Calculated properties

Calculations on cubic As4 Cd1 Li4 Zn3 [#215] with r²SCANh (remark: doubtful: it includes the strain energy of another functional's geometry) yield a mixing energy relative to LiZnAs and LiCdAs in the F$\bar{4}$3m structure of 8.056 meV atom⁻¹.